With r2SCAN+rVV10, we obtain for a hexagonal Nb3Te4(10-10)/ferroelectric orthorhombic ZrO2(100) junction (remark: this method failed a lab check: work of separation) a work of interfacial separation of 1.12 J/m².
With r2SCAN+rVV10, we obtain for a tetragonal ZnSnP2(110)/tetragonal AlInP2(100) [zincblende (110)] junction a work of separation (WoS) of 2.04 J/m², a distance between the closest film and substrate atoms of 2.36 angstrom and an interfacial dipole step Δ_dip of 0.00 eV.
With r2SCAN+rVV10, we obtain for a hexagonal WN(0001)/trigonal MgO2H2(0001) junction (remark: this method failed a lab check: work of separation) a work of interfacial separation of 0.57 J/m².
With r2SCAN+rVV10, we obtain for a cubic ScAl3(100)/cubic PbS(100) junction (remark: this method failed a lab check: work of separation) a work of interfacial separation of 1.67 J/m².
Calculations on a cubic CaTe(100)/cubic BaF2(111) junction with r2SCAN+rVV10 yield a work of interfacial separation of 0.482 J/m², a shortest nearest-neighbor distance across the interface of 2.16 angstrom and an interface dipole (ID) of 1.32 eV.
With r2SCAN+rVV10, we obtain for a MAX-phase Zr2InN(0001)/cubic LaPt2(111) junction a work of interfacial separation of 3.48 J/m², a shortest nearest-neighbor distance across the interface of 2.79 angstrom and a contact potential difference of 0.711 eV.
With r2SCAN+rVV10, we obtain for a tetragonal Zr2Si(001)/δ-NbN(100) junction a work of interfacial separation of 2.91 J/m², a shortest nearest-neighbor distance across the interface of 2.24 angstrom and a contact potential difference of 0.88 eV.
Calculations on a hexagonal PtSb(10-11)/zinc-blende ZnTe(110) junction with r2SCAN+rVV10 (remark: this method failed a lab check: work of separation) yield a work of interfacial separation of 0.95 J/m².
Calculations on an orthorhombic IrSi(010)/C15 NdPt2(111) junction with r2SCAN+rVV10 yield a work of interfacial separation of 3.46 J/m², a shortest nearest-neighbor distance across the interface of 2.30 angstrom and a contact potential difference of 0.97 eV.
Calculations on P212121 BaSiO3(001) on R-3m KYS2(10-14) with r2SCAN+rVV10 yield a work of interfacial separation of 0.59 J/m², a shortest nearest-neighbor distance across the interface of 2.19 angstrom and an interface dipole (ID) of -1.15 eV.
Calculations on Pm-3m PdCu3(111) on Pm-3m YZn(111) with r2SCAN+rVV10 yield a work of interfacial separation of 3.37 J/m², a shortest nearest-neighbor distance across the interface of 2.44 angstrom and a contact potential difference of 1.19 eV.
Calculations on an orthorhombic ScSi(111)/fcc Cu(110) junction, fit 4 with r2SCAN+rVV10 yield a work of interfacial separation of 2.65 J/m², a shortest nearest-neighbor distance across the interface of 2.26 angstrom and a contact potential difference of -0.385 eV.
Calculations on P4/mmm FePt(001) on Fd-3m MgIn2S4(100) with r2SCAN+rVV10 (remark: this method failed a lab check: work of separation) yield a work of interfacial separation of 2.13 J/m².
Calculations on a trigonal CaMg2Bi2(0001)/orthorhombic MoO3(100) junction with r2SCAN+rVV10 yield a work of interfacial separation of 1.16 J/m² and a shortest nearest-neighbor distance across the interface of 1.95 angstrom.
With r2SCAN+rVV10, we obtain for Fm-3m BaTe(100) on Pnma GeSe(001) a work of interfacial separation of 0.300 J/m², a shortest nearest-neighbor distance across the interface of 2.90 angstrom and an interface dipole (ID) of -0.499 eV.
With r2SCAN+rVV10, we obtain for a hexagonal NbN(10-10)/trigonal CaMg2As2(0001) junction, fit 4 (remark: this method failed a lab check: work of separation) a work of interfacial separation of 1.07 J/m².
Calculations on a trigonal ZrS2(0001)/cubic Rb2S(111) junction with r2SCAN+rVV10 yield a work of interfacial separation of 0.333 J/m², a shortest nearest-neighbor distance across the interface of 3.22 angstrom and an interface dipole (ID) of 2.58 eV.
With r2SCAN+rVV10, we obtain for a tetragonal Nb3Si(100)/TaN(10-11) (P-62m) junction a work of interfacial separation of 4.04 J/m², a shortest nearest-neighbor distance across the interface of 1.87 angstrom and a contact potential difference of -0.52 eV.
With r2SCAN+rVV10, we obtain for a hexagonal MoTe2(0001)/rhombohedral KPrO2(0001) junction a work of interfacial separation of 0.29 J/m², a shortest nearest-neighbor distance across the interface of 3.71 angstrom and an interface dipole (ID) of 2.39 eV.
With r2SCAN+rVV10, we obtain for a hexagonal Tb(0001)/rhombohedral InSe(0001) junction, fit 2 (remark: this method failed a lab check: work of separation) a work of interfacial separation of 2.10 J/m².
Calculations on a rhombohedral RbPrSe2(10-11)/cubic CdS(110) junction with r2SCAN+rVV10 yield a work of interfacial separation of 0.44 J/m², a shortest nearest-neighbor distance across the interface of 2.63 angstrom and an interface dipole (ID) of -1.41 eV.
With r2SCAN+rVV10, we obtain for a tetragonal TiAlN2(001) [rock salt (100)]/hexagonal Si3N4(10-10) junction (remark: this method failed a lab check: work of separation) a work of interfacial separation of 3.16 J/m².
Calculations on the MoO2(100) (tugarinovite type)–Ag(111) interface with r2SCAN+rVV10 yield a work of separation (WoS) of 1.02 J/m², an adhesion work (no more than twice the surface energy of the metal) of 1.02 J/m², a contact angle of 100 deg and a film–substrate separation of 2.11 angstrom.
Calculations on a h-YInO3(10-10)/monoclinic Lu2SiO5(10-1) junction with r2SCAN+rVV10 yield a work of interfacial separation of 2.31 J/m², a shortest nearest-neighbor distance across the interface of 2.14 angstrom and an interface dipole (ID) of -1.63 eV.